DFT results

| Formula | Symmetry | Method | V/N [Å³ per atom] |
|---|---|---|---|
| C₂₂H₂₄N₄O₈ | P-1 | r2SCAN+rVV10 | 8.8 |